DFT results

r2SCAN meta-GGA predicts that defect chalcopyrite zinc aluminum selenide (remark: signs depend on the cell's orientation) has an electrons' part of the Pockels coefficient (r41) of -1.84 pm/V, an electrons' part of the Pockels coefficient (r63) of -1.84 pm/V, an electrons' part of the Pockels coefficient (r51) of 0.19 pm/V and an electrons' part of the Pockels coefficient (r13) of 0.19 pm/V.
r2SCAN meta-GGA gives Zn$_2$Au$_2$Ba$_3$ (Immm, orthorhombic) a states at the Fermi level of 0.67 per eV per atom.
r2SCAN meta-GGA predicts that CoFe$_3$Zr$_2$ (R-3m, rhombohedral) has a colour CIELAB (L*) of 80, a colour CIELAB (a*) of -2, a colour CIELAB (b*) of 5 and a colour CIELAB (C*) of 5.
HSE06 hybrid DFT predicts that a neutral barium-site vacancy in MnMg$_2$BaSe$_4$ (P2$_1$/m, monoclinic) (supercell size: 32 atoms, reference: pure elements) (remark: doubtful: it includes the strain energy of another functional's geometry) has a defect formation energy of 6.52 eV.
r2SCAN meta-GGA gives Zr$_2$MgSc$_2$ (P-3m1, trigonal) a mean Bader basin volume (Sc) of 18.0 Å³, a mean Bader basin volume (Mg) of 28.1 Å³ and a mean Bader basin volume (Zr) of 27.9 Å³.
r²SCAN with HSE06 band edges gives antimony incorporated on the indium sublattice in bixbyite indium(III) oxide (Wyckoff position 8a (0, 0, 0)) (remark: further charges may be stable) a transition level above valence band (+2/+1) of 2.50 eV, a transition level below conduction band (+2/+1) of 0.10 eV and a transition level below conduction band (+1/0) of 0.03 eV.
r²SCAN+rVV10 gives ScLaTe$_3$ (Pnma, orthorhombic) (temp. 600 K) a cubic forces at classical thermal displacements percent of harmonic of 27, a four phonon percent of heat carrying phonons scattering of 22 and a tunnelling percent of conductivity of 33.
r2SCAN meta-GGA gives the (110) η-Sn$_4$Au surface (Ccce, orthorhombic) (top layer Sn, then Sn) a surface energy of 0.43 J/m2.
GGA-PBEsol gives VMgN$_2$ (R-3m, rhombohedral) (magnetic ordering: ferromagnetic) a theoretical band gap of 0.00 eV.
r2SCAN meta-GGA gives AgZnAl14 (Amm2) a permittivity at 633 nm (ε1) of -58 and a permittivity at 633 nm (ε2) of 29.
r2SCAN meta-GGA gives TlAgF2 (Amm2) a mean electron mass of 0.45 m_e.
r2SCAN meta-GGA gives γ-Na2BeF4 (Pnma) an electron mass (along a) of 0.64 m_e, an electron mass (along b) of 0.64 m_e and an electron mass (along c) of 0.65 m_e.
r2SCAN meta-GGA gives NiRhSn2 (Pnnm) an energy of formation of -0.34 eV/atom.
r2SCAN meta-GGA gives Bi$_2$AuGa (R3m, rhombohedral) (under 3 GPa) a change in volume of -5.812 %.
r²SCAN+U gives iron cobaltite (Imma, orthorhombic) an energy of formation of -1.43 eV/atom.
HSE06 hybrid DFT predicts that interstitial hydrogen in KTP-type potassium germanyl phosphate has a transition level above valence band (+1/-1) of 4.50 eV and a transition level below conduction band (+1/-1) of 1.14 eV.